Computed values

formula & symmetry & functional & unit cell volume [Å³] & number of formula units Z \\
\hline
AgZnVO4 & Pc & DFT-r2SCAN & 216.2 & 2 \\